Computed values

cation-ordered wurtzite Zn₃WN₄ by r2SCAN meta-GGA => volume of the conventional unit cell (Z = 2) 195.4 Å³
MoSSe (space group P-3m1) by DFT-LDA => volume of the conventional unit cell (6 atoms) 108.5 Å³
cubic Ga₄AsBi₃ (space group P4̄3m, No. 215) by PET-MAD-S 1.6 (machine-learned potential) => volume of the conventional unit cell (Z = 1) 236.9 Å³
cubic Ca₆GeO₈ (space group Fm3̄m, No. 225) by r2SCAN meta-GGA => volume of the conventional unit cell 830.4 Å³, number of atoms in the cell 60
tetragonal Ir₃Pt₅P₃ (space group I4₁md, No. 109) by DFT (PBEsol) => volume of the conventional unit cell (44 atoms) 645.9 Å³
monoclinic Hf₂ZrO (space group Cc, No. 9) by DFT-LDA => volume of the conventional unit cell 264.3 Å³, number of atoms in the cell 16
half-Heusler TiCoAs (space group F4̄3m, No. 216) by SCAN => volume of the conventional unit cell (Z = 4) 170.7 Å³, volume per atom 14.22 Å³
rhombohedral SmLu₂Pd₂ (space group R3, No. 146) by r2SCAN meta-GGA => volume of the conventional unit cell (hexagonal axes, Z = 9) 1066 Å³
trigonal Bi₄SiTe₇ (space group P3̄m1, No. 164) by r2SCAN+rVV10 => volume of the conventional unit cell 397.7 Å³, number of formula units Z 1
YGa2Cu3O6 (space group C2/m) by SCAN+rVV10 => volume of the conventional unit cell 291.6 Å³, number of formula units Z 2
tetragonal CoNi₂P (space group I4̄, No. 82) by r2SCAN+rVV10 => volume of the conventional unit cell (32 atoms) 339.2 Å³
AsBr3Cl14 (space group R3) by r2SCAN+D4 => volume of the conventional unit cell (hexagonal axes) 1540 Å³, number of formula units Z 3